Calculations on LiSb4Se7 (space group P-3m1) (gap: HSE06) with r2SCAN+rVV10, with independent particles yield a thickness for OD 3 at 193 nm of 63 nm, an optical constant n of the film at a wavelength of 193 nm of 0.84 and a k (film, λ = 193 nm) of 1.83.